Simulation summary

Formula & Symmetry & Method & Result \\
\hline
Rb2NaGaF6 & Fm-3m & HSE & calculated bandgap energy 8.67 eV \\
Hf$_{3}$ZrNb$_{2}$Al$_{2}$ & Pm, #6 & first-order quasi-harmonic phonons in HSE06 (with r2SCAN's k-mesh correction) & vibrationally corrected HSE06 volume V at room temperature 19.67 A^3/atom; HSE06 share of the thermal expansion from γ > 0 modes offset by γ < 0 modes at room temperature 0.00 % \\
Pb$_{2}$Li$_{2}$STeF$_{2}$ & P4mm, #99 & rev-vdW-DF2 & atomic volume 19.9 A^3/atom \\
La$_{2}$Pd$_{3}$Ga$_{4}$Ge & P$\bar{4}$m2, #115 & r²SCAN & CIE L* 80; CIELAB red-green coordinate a* 0.00; CIELAB b* (+ yellow, − blue) 4; C*$_{ab}$ 4 \\